DFT results

Compound, Space group, Method, Remark, Result
Ti3Sr3O8, Pmmm, r²SCAN, the magnetic order is undecided, magnetic moment 0.47 μB per formula unit
Zr3Hf, P6/mmm, r²SCAN, -, magnetic moment 0.00 μB per formula unit
Mn2CaO4, I41/a, r2SCAN+U+rVV10, -, total magnetic moment 0.00 μB/formula unit
CuSb2F12, P-1, r2SCAN+rVV10, -, magnetic moment 0.00 μB/formula unit
Ba2MgReO6, Fm-3m, r²SCAN, -, magnetic moment per formula unit 1.0 μB
Be3SeS2, Cmc21, HSE06, -, magnetic moment per formula unit 0.00 μB
InYb, Pm-3m, r²SCAN, -, magnetic moment 0.00 μB/formula unit
Hf4Lu4Rb3CsO16, C2/m, r²SCAN, -, total spin moment 0.00 μB/formula unit
Ti12Sn3Sb, Pmmm, r²SCAN, -, total magnetic moment 13.49 μB/formula unit
PtTl2I4, P21/c, r2SCAN+rVV10, -, total spin moment per formula unit 0.00 μB
Heusler InAg2Li, -, r²SCAN, -, net magnetic moment 0.00 μB/formula unit
Ir3RhO8, Cmmm, r²SCAN, -, magnetic moment 0.00 μB/formula unit